Calculated properties

1. Sr2Au2AsSb (P-6m2): DFT-PBEsol unit-cell volume 154.2 Å³, number of formula units Z 1, volume per atom 25.70 Å³
2. ZrTiO4 (Pmn21): DFT-PBEsol unit cell volume 225.5 Å³, number of atoms in the cell 12
3. CaLa2Fe3Ru3Ge6 (I-4m2): DFT-r2SCAN unit-cell volume (Z = 2) 544.5 Å³, volume per atom 18.15 Å³
4. Mg6InAl (Amm2): DFT-r2SCAN unit cell volume 345.2 Å³, number of atoms in the cell 16
5. Pd2GaGe (P21/m): DFT-r2SCAN unit cell volume (Z = 2) 127.0 Å³
6. TeSe2 (C2/m): optPBE-vdW unit cell volume (6 atoms) 175.1 Å³
7. L21 Rh2CuSn: DFT-r2SCAN cell volume V 233.0 Å³, number of formula units Z 4, volume per atom 14.56 Å³
8. GaAl2P2As (Imm2): DFT-PBEsol unit cell volume (12 atoms) 253.6 Å³
9. Sr2Ni5Ge3 (R-3m): DFT (LDA) unit cell volume (hexagonal axes) 498.3 Å³, number of atoms in the cell 30, volume per atom 16.61 Å³
10. MoP2 (Cmc21): BEEF-vdW unit cell volume 178.0 Å³, number of formula units Z 4
11. NbCo5PtAl (Amm2): DFT-PBEsol unit cell volume (Z = 2) 192.2 Å³, volume per atom 12.01 Å³
12. LaIrAuAl5 (Imm2): DFT-r2SCAN unit-cell volume (16 atoms) 301.8 Å³
13. Li2PdSi (F-43m): DFT-r2SCAN unit cell volume 206.2 Å³, number of atoms in the cell 16, volume per atom 12.89 Å³
14. Ag2GaAlO4 (C2/m): DFT-r2SCAN unit cell volume 183.8 Å³, number of formula units Z 2, volume per atom 11.49 Å³
15. Sc2Co (I4/mcm): r2SCAN+rVV10 cell volume (Z = 4) 222.4 Å³
16. SrSiP2 (P212121): r2SCANh volume of the conventional unit cell 368.2 Å³, number of atoms in the cell 16, volume per atom 23.01 Å³